Simulation summary

Within MACE-MPA-0 (machine-learned potential), Sc3NO3 (P21/m) is found to have a cell volume of 164.1 Å³ and a number of atoms in the cell of 14. Pb3ZnS2Se2 (R3m) was studied in PBEsol, where its conventional cell volume (hexagonal axes) equals 584.2 Å³ and its number of formula units Z equals 3. Within PBE, luzonite-type In$_3$GaAs$_4$ (P-43m) is found to have a unit-cell volume of 224.9 Å³ and a number of formula units Z of 1. CoTi$_2$Ge$_2$ (P4/mbm) was studied in r2SCAN+rVV10, where its unit cell volume (Z = 2) equals 144.6 Å³. Nb$_3$Cr$_3$Ge$_2$ (R32) was studied in PBEsol, where its unit-cell volume (hexagonal axes, 24 atoms) equals 339.6 Å³. Within PBEsol, WReO6 (P4/mmm) is found to have a unit-cell volume of 108.6 Å³, a number of formula units Z of 1 and a volume per atom of 13.58 Å³. HgZn3Se4 (R3m) was studied in r2SCAN, where its volume of the conventional unit cell (hexagonal axes, 24 atoms) equals 583.2 Å³. Within r2SCAN, BaIn4O7 (Cmcm) is found to have a conventional cell volume (Z = 4) of 676.3 Å³. Within PBEsol, Hg2Zn2STe3 (R3m) is found to have a unit-cell volume (hexagonal axes) of 692.3 Å³ and a number of formula units Z of 3. Ti$_2$Mn$_3$Fe (R-3m) was studied in SevenNet-0 (machine-learned potential), where its unit-cell volume (hexagonal axes) equals 226.2 Å³ and its number of atoms in the cell equals 18. spinel CuCo$_2$S$_4$ was studied in r2SCAN+rVV10, where its unit cell volume equals 828.8 Å³ and its number of formula units Z equals 8. Na$_2$MgF$_4$ (Pbam) was studied in r2SCAN, where its volume of the unit cell equals 163.7 Å³, its number of formula units Z equals 2 and its volume per atom equals 11.69 Å³.